LaNi2Au3Sb4 [#6] was studied in r2SCAN+rVV10, where its net magnetic moment μ equals 0.00 μ_B/atom.